{"formula": "PrBr3", "sg": "P63/m", "case": "at 600 K", "xc": "r2SCAN+rVV10", "median mean free path of heat carriers [nm]": 5.1, "median speed of heat-carrying phonons [km/s]": 1.7, "median lifetime of heat-carrying phonons [ps]": 2.6}